Formula, Space group, Method, Result
Ge₄S₅Sn, "Immm, no. 71", r2SCAN meta-GGA, unit cell volume 412.8 Å³; number of formula units Z 2
BiBrSSr₄Te, "I4̄m2, no. 119", MACE-MPA-0 (machine-learned potential), cell volume (Z = 2) 560.8 Å³; volume per atom 35.05 Å³
Sr2Zn7, R-3m, r2SCAN meta-GGA, unit cell volume (hexagonal axes) 1055 Å³; number of atoms in the cell 54
AsCsFe₂Si, "I4mm, no. 107", MACE-MPA-0 (machine-learned potential), volume of the conventional unit cell (10 atoms) 225.5 Å³
Ca₂CuO₃, "Immm, no. 71", DFT-LDA, unit cell volume 143.4 Å³; number of atoms in the cell 12
Ga₂InOs, "Pc, no. 7", r2SCAN meta-GGA, cell volume (16 atoms) 309.6 Å³
Br₆CaGe₂, "R3̄m, no. 166", DFT-LDA, cell volume (hexagonal axes) 752.7 Å³; number of atoms in the cell 27; volume per atom 27.88 Å³
Ir₂Mg₂RuY₃Zn, "Amm2, no. 38", r2SCAN meta-GGA, cell volume (18 atoms) 356.9 Å³
EuHfN₄Zr₂, "R3m, no. 160", r2SCAN meta-GGA, cell volume (hexagonal axes) 308.6 Å³; number of atoms in the cell 24
KGe2SbBr8, P-1, r2SCAN+rVV10, unit cell volume (Z = 1) 401.8 Å³
BeCaGe, "P6₃/mmc, no. 194", DFT (PBEsol), volume of the unit cell 112.9 Å³; number of atoms in the cell 6
Ge3Si, Pmma, GFN1-xTB (tight binding), cell volume 190.0 Å³; number of formula units Z 2
As₂Ga₅PSb₂, "R3m, no. 160", SevenNet-0 (machine-learned potential), volume of the unit cell (hexagonal axes) 762.6 Å³; number of formula units Z 3; volume per atom 25.42 Å³
MoW, "P2₁/m, no. 11", r2SCAN meta-GGA, unit cell volume 63.13 Å³; number of formula units Z 2
GePb₂, "I4̄m2, no. 119", r2SCAN+rVV10, cell volume (12 atoms) 414.4 Å³
MgP₂Si, "Pna2₁, no. 33", PET-OMAD-S (machine-learned potential), unit cell volume 333.6 Å³; number of formula units Z 4